First-principles data

MgZr2Au (space group P4mm) by PBEsol → cell volume (Z = 1) 81.92 Å³
TaRuAgAl (space group F-43m) by PBEsol → cell volume 247.5 Å³, number of formula units Z 4